Within PBEsol, rhombohedral Ti5CN4 (space group R-3m) is found to have a cell volume (hexagonal axes, Z = 3) of 282.3 Å³. CsCl-type LiPb was studied in PBEsol, where its cell volume equals 43.31 Å³ and its number of atoms in the cell equals 2. Within PBEsol, tetragonal FeIrO4 (space group I4_1md) is found to have a cell volume of 229.7 Å³ and a number of atoms in the cell of 24. Within r²SCAN+rVV10, orthorhombic Pd5Pt (space group Cmmm) is found to have a cell volume (12 atoms) of 177.0 Å³. hexagonal Ti4CdC2P (space group P-6m2) was studied in HISS, where its cell volume (8 atoms) equals 108.0 Å³. orthorhombic Ta4Pd (space group Fmmm) was studied in r²SCAN, where its cell volume equals 347.8 Å³ and its number of atoms in the cell equals 20. Within PBE, hexagonal PbBPF10 (space group P-62m) is found to have a cell volume (39 atoms) of 556.4 Å³. tetragonal KMgScF6 (space group P4mm) was studied in r²SCAN, where its cell volume (9 atoms) equals 131.3 Å³ and its volume per atom equals 14.59 Å³.